DFT results

With HSE06 hybrid DFT, we obtain for Ga$_4$Al$_3$P$_3$Sb$_4$ in R3m, #160 (+4.5% shear strain between [0001] and [1-100]) a calculated direct band gap of 0.185 eV, a strain-induced change in total energy of 5.928 meV/atom and a shear stress of 1.684 GPa. Calculations on Ni$_7$PtAs$_2$ in I4/mmm, #139 with r2SCAN meta-GGA yield a modulus of elasticity in shear of 54.4 GPa, a Young's modulus of 149 GPa, a Poisson's ratio ν of 0.37, a calculated density of 9.95 g/cm^3, a modulus of hydrostatic compression of 186 GPa and a universal elastic anisotropy (A$_U$) of 1.5.